We ran r²SCAN on plutonium dodecaboride (Fm-3m) and found that its largest spin moment within a sphere is 4.32 μB.
When AgTaTeO6 (Pna21) is calculated with r²SCAN, the volume is 13.0 Å³ per atom.
In the lab, PbS (Fm-3m) shows a surface ionisation energy of 5 eV (photoemission threshold). When the (210) surface of galena (PbS) (Fm-3m) (ending in PbS over PbS, from the bulk band edges) is calculated with HSE06, the surface ionization energy is 4.46 eV.
We ran r2SCAN+U on Cs2NpF6 (P-3m1) and found that its energy above hull is 0.0 meV/atom and its density is 5.46 g/cm³.